Calculated properties

- cubic AlP(110) on top of rhombohedral Ga2O3(01-12): r2SCAN+rVV10 W_sep 1.28 J/m², minimum atom–atom distance between film and substrate 1.71 Å, interface dipole (ID) 0.85 eV
- cubic SrO(100) on top of tetragonal AgTcO4(001): r2SCAN+rVV10 W_sep 0.851 J/m², minimum atom–atom distance between film and substrate 2.39 Å, interface dipole (ID) -2.22 eV